First-principles data

formula; symmetry; system; method; E_vac − E_F [eV]
PtNi₇Si₈(001) surface; P1̄, No. 2; Ni₃PtSi₄ termination above Ni₄Si₄; r2SCAN; 4.86
Ga₃Lu(0001) surface; P6₃/mmc, No. 194; -; r2SCAN; 4.29
PdLaSi(112̄0) surface; P6₃/mmc, No. 194; 8.4-Å-thick slab; HSE06; 3.80
Ni5SiSe2; -; sheet; PBEsol; 4.61